Calculated properties

alpha-Al₂O₃ [No. 167], silicon substituting for aluminum complexed with lanthanum substituting for aluminum; HSE06; magnetic moment (q = +3): 2 Bohr magnetons; magnetic moment (q = +2): 1 Bohr magnetons; magnetic moment (q = +1): 0 Bohr magnetons; magnetic moment (q = -1): 0 Bohr magnetons